Simulation summary

BeCd3ZnTe5 (beryllium cadmium zinc telluride) (R3m) / r2SCAN meta-GGA / ρ 5.564 g cm⁻³ / avg. NN distance rNN 2.665 angstrom / unit cell dimension a 4.439 angstrom / unit-cell parameter c 55.08 angstrom / average distance from the Be site to its 4 nearest neighbors 2.597 angstrom
SrLa2Te2F4 (I4/mmm) / GGA-PBEsol / me* 0.45 m0